Simulation summary

Calculations on ThIr2Si2 (I4/mmm) with PBEsol, quasi-harmonic to first order, at constant pressure, with the electrons' part, if any yield a Cp at 300 K (PBEsol) of 115.0 J/(mol K).
With r2SCAN, harmonic, at constant volume, we obtain for Ra2AgO3 (C2/m) a CV(298 K) from r2SCAN harmonic phonons of 135.6 J/(mol K).
With PBEsol, quasi-harmonic to first order, at constant pressure, we obtain for NbO4Rh (Imma) a Cp at 300 K (PBEsol) of 110.4 J/(mol K).
As measured, AlTi (δ) at ambient pressure has a standard entropy of 52.3 J/(mol K) (298 K). As measured, AlTi (γ, P4/mmm) at ambient pressure has a linear thermal expansion coefficient of 11 10⁻⁶/K (polycrystal, 300 K). With DFT-PBEsol, we obtain for gamma-AlTi (P4/mmm) (under 4 GPa) a lowest zone-center optical phonon frequency (negative if imaginary) of 283.5 cm⁻¹, a linear CTE α_avg (300 K) of 8.006 ppm/°C, a mean Gruneisen parameter ⟨γ⟩ (300 K) of 1.330, an isobaric heat capacity at 300 K of 45.50 J/(mol K) and an entropy at 298.15 K of 46.34 J/(mol K).
Calculations on Ge2K3Ni6P4 (Cm) with PBEsol, quasi-harmonic to first order, at constant pressure yield a Cp at 300 K (PBEsol) of 350 J/(mol K).
Calculations on Al2CuRh (Fm-3m) with PET-OMAD-S (machine-learned potential) yield a lowest zone-center optical phonon frequency (negative if imaginary) of 126.0 cm⁻¹, a linear CTE α_avg (300 K) of 15.29 ppm/°C, a mean Gruneisen parameter ⟨γ⟩ (300 K) of 2.460, an isobaric heat capacity at 300 K of 94.24 J/(mol K) and an entropy at 298.15 K of 121.72 J/(mol K).
With r2SCAN, harmonic, at constant volume, we obtain for B2Co2Mg (I4/mmm) a CV(298 K) from r2SCAN harmonic phonons of 94.5 J/(mol K).
Calculations on AuCdYb (P-62m) with PET-OMat, quasi-harmonic to first order, at constant pressure, on a structure that the potential relaxed and DFT didn't yield a MLIP-predicted specific heat at constant pressure at 300 K of 75.0 J/(mol K).
With DFT-PBEsol, we obtain for Al2B6Ta (R-3m) a linear CTE α_avg (300 K) of 8.054 ppm/°C, a mean Gruneisen parameter ⟨γ⟩ (300 K) of 1.762, an isobaric heat capacity at 300 K of 145.71 J/(mol K) and an entropy at 298.15 K of 120.78 J/(mol K).
With a learned potential, harmonic, on a structure that the potential relaxed and DFT didn't, we obtain for Sc2Se3 (R-3) an edge ratio ν_high/ν_low of the lowest-lying vibrational band gap predicted by an ML potential (1 for a gapless spectrum) of 1, an EZP (ML potential) of 31.8 meV/atom and a vibrational entropy at 298 K from a machine-learning potential of 164.5 J/(mol K).
With PET-OMAD-S (machine-learned potential), we obtain for C11b CuHf2 a lowest zone-center optical phonon frequency (negative if imaginary) of 120.9 cm⁻¹, a linear CTE α_avg (300 K) of 10.74 ppm/°C, a mean Gruneisen parameter ⟨γ⟩ (300 K) of 1.638, an isobaric heat capacity at 300 K of 74.16 J/(mol K) and an entropy at 298.15 K of 129.06 J/(mol K).
With PBEsol, quasi-harmonic to first order, at constant pressure, with the electrons' part, if any, we obtain for AlMoSi (Fdd2) a Cp at 300 K (PBEsol) of 66.6 J/(mol K).